Computed values

Formula  Space group  Theory  Result
FeCo2Ni2  I4/mmm  r2SCAN  unit-cell volume 109.2 Å³; number of formula units Z 2
CaLi2Ga  Fm-3m  HSE06  unit cell volume (16 atoms) 321.5 Å³; volume per atom 20.10 Å³
fcc iridium  Fm-3m  PBEsol  unit cell volume (4 atoms) 56.16 Å³
BaTcO3  Pm-3m  HSE06  cell volume V 64.85 Å³; number of formula units Z 1; volume per atom 12.97 Å³
Pb2Cd2SeTe3  Pm  r2SCAN+rVV10  unit cell volume 272.0 Å³; number of formula units Z 1; volume per atom 34.00 Å³
Mg6SnPbNF  F-43m  LDA  volume of the conventional unit cell (Z = 4) 688.5 Å³; volume per atom 17.21 Å³
Fe2Pd2Pt  P4/m  r2SCAN  volume of the conventional unit cell (10 atoms) 141.0 Å³; volume per atom 14.10 Å³
CsSb4O6I  P6/mmm  r2SCAN  conventional cell volume (12 atoms) 290.8 Å³
MnCrIr6  P-6m2  r2SCAN  volume of the unit cell 110.0 Å³; number of atoms in the cell 8
MnPdZn  I4mm  r2SCAN  unit cell volume 86.88 Å³; number of atoms in the cell 6
Ba3La6Co2Cu  P-31m  PBEsol  unit cell volume 424.5 Å³; number of formula units Z 1
ZrBr4  P2/c  r2SCAN+rVV10  cell volume V 321.3 Å³; number of formula units Z 2